Calculations on Al3Fe4 in I4/mmm (+3% uniaxial strain parallel to [001]) with PBEsol yield an average DOS within approximately ±0.2 eV of the Fermi level of 0.690 states/eV per atom, a spin polarization near the Fermi level of -14.23 %, a largest single-site spin moment (m_max) of 2.003 Bohr magnetons, an energy relative to the unstrained structure of 2.120 meV/atom and a uniaxial stress (+ tensile, − compressive) of 2.046 GPa.

Calculations on Na2PbCeSe4 in P2/m with r²SCAN+rVV10 yield an energy above the convex hull of 13 meV/atom, an energy of cohesion of 3.97 eV atom⁻¹, a density ρ of 5.48 g/cm^3 and an E_form (SOC) of -1.377 eV atom⁻¹.

Calculations on CePaTe4 in Imm2 with r²SCAN+rVV10 yield a tellurium 5s occupation number per atom of 1.7, a Te 5s-band center vs. EF (occupied states) of -11.38 eV, a tellurium 5p occupation number per atom of 4.2 and a Te 5p-band center vs. EF (occupied states) of -3.05 eV.

Calculations on InIr2Ti in I4/mmm with PET-OMAD-S (machine-learned potential) yield a Voigt–Reuss–Hill shear modulus of 92.66 GPa, an E_VRH of 243.8 GPa, a C11 of 302.5 GPa, a C12 of 164.0 GPa, a C13 of 186.2 GPa and a C33 of 303.7 GPa.

Calculations on the (100) surface plane of cesium in Fm-3m (top layer Cs, then Cs) with r2SCAN yield a shift of the outer Cs atoms toward the vacuum, relative to the slab midplane of 0.01 Å.

Calculations on CuTaSi2 in P4/nmm with r2SCAN yield a perceptual lightness L* of 79, a CIELAB a* of 0.00, a b* of 2 and a C* value in CIELAB color space of 2.

With r²SCAN with HSE06 band edges, we obtain for Cl incorporated on the O sublattice in ordered Hf0.25Zr0.75O2 in P1 (1a (0.34, 0.36, 0.4)) a charge-state transition level (+/0) referenced to the VBM of 4.76 eV and a charge-state transition level (+/0) under the CBM of 0.78 eV.

Calculations on CrPSe3S in C2/m (at 600 K) with r²SCAN+rVV10 yield a frequency at 50% cumulative lattice thermal conductivity for 100 nm grains of 43 cm⁻¹ and a frequency at 90% cumulative lattice thermal conductivity for 100 nm grains of 103 cm⁻¹.

With r²SCAN+rVV10, we obtain for Sn3MgSe4 in R-3m a Re(ε) at 633 nm of 27 and an imaginary dielectric function ε2(633 nm) of 22.

With r2SCAN, we obtain for Sr2CaB2O6 in C2/m a specific heat at constant volume at 298 K of 0.569 J/(g K).

Calculations on NiTl2Cl5 in P4/mmm with r²SCAN+U+rVV10 yield a VB1–VB2 splitting in the spin channel of the VBM of 0.00 eV.

With r²SCAN+U, we obtain for Ba2La2MnW2O12 in R-3m a mean Mn spin magnetic moment including the spin polarization it induces of 5 Bohr magnetons.

Calculations on Ag3Au in I4/mmm with HSE06 yield a frequency of the lowest Γ-point optical mode (negative values denote imaginary frequencies) of 88.46 cm⁻¹.

Calculations on NaK3Rb2Cl6 in C2/m with r²SCAN+rVV10 yield a magnitude of e²qQ/h at the Na site of 0.518 MHz and a highest zero-field quadrupole resonance frequency of the Na nuclei of 0.269 MHz.

With r2SCAN, we obtain for CoFe5Ge6 in P2/m an average volume per atom of 14.5 A^3/atom.

With r²SCAN+rVV10, we obtain for VBa2N3 in Cmce a bulk modulus K of 84 GPa.